First-principles data

r2SCAN with HSE06 band edges predicts that Ti5Sn3 on AlGaN2(0001) (remark: this method failed its lab check) has an electron barrier height of 1.26 eV and a hole barrier height of 2.92 eV.
r2SCAN+rVV10 with HSE06 band edges gives I4/mmm Gd2BiO2(001) on Pbam Bi2Al4O9(001) (remark: this method failed a lab check: a barrier's change between two metals on one substrate; 4f levels left out) an electron barrier height of 0.67 eV and a hole barrier height of 3.19 eV.
r2SCAN with HSE06 band edges predicts that SiGe(110) contacted by Ta5B6 (remark: this method failed its lab check) has an electron barrier height of 0.65 eV and a hole barrier height of 0.38 eV.
r2SCAN with HSE06 band edges gives aluminum nitride (000-1) contacted by calcium (remark: this method failed its lab check) an electron barrier height of 2.05 eV and a hole barrier height of 3.56 eV.
r2SCAN+rVV10 with HSE06 band edges predicts that niobium diselenide (0001) (P6_3/mmc)/DyNiSb(110) (F-43m) (remark: this method failed a lab check: a barrier's change between two metals on one substrate; 4f levels left out) has an electron barrier height of 0.207 eV and a hole barrier height of 0.225 eV.
r2SCAN+rVV10 with HSE06 band edges predicts that YNi2(110) (Fd-3m)/scandium aluminate (100) (Pnma) (remark: this method failed a lab check: a barrier's change between two metals on one substrate) has an electron barrier height of 1.98 eV and a hole barrier height of 4.55 eV.
r2SCAN+rVV10 with HSE06 band edges gives gold(111) (Fm-3m)/rubidium trisulfide (110) (Cmc2_1) (remark: this method failed a lab check: a barrier's change between two metals on one substrate) an electron barrier height of 1.61 eV and a hole barrier height of 0.783 eV.
r2SCAN+rVV10 with HSE06 band edges predicts that dititanium nitride (111) (P4_2/mnm)/barium orthovanadate (01-15) (R-3m) (remark: this method failed a lab check: a barrier's change between two metals on one substrate) has an electron barrier height of 0.63 eV and a hole barrier height of 4.71 eV.
r2SCAN with hybrid band edges predicts that amorphous Ti0.7Ta0.3O2.15 on GaN (remark: a learned potential made the glass; this method failed a lab check: barrier for electrons) has a conduction band offset (Ti0.7Ta0.3O2.15 minus GaN) of 0.698 eV.
r2SCAN+rVV10 with HSE06 band edges predicts that nickel(100) (Fm-3m)/neodymium orthoborate (101) (Pnma) (remark: this method failed a lab check: a barrier's change between two metals on one substrate; 4f levels left out) has an electron barrier height of 2.74 eV and a hole barrier height of 3.68 eV.
r2SCAN+rVV10 with HSE06 band edges gives a ruthenium aluminide (110) contact to 1L-HfS2 (remark: the sheet didn't stay whole; this method failed a lab check: a barrier's change between two contacts, against spectra) an electron barrier height of 0.505 eV and a hole barrier height of 1.55 eV.
r2SCAN+rVV10 with HSE06 band edges gives Fm-3m YB12(100) on P4/nmm SrTiN2(001) (remark: this method failed a lab check: a barrier's change between two metals on one substrate) an electron barrier height of -0.05 eV and a hole barrier height of 1.97 eV.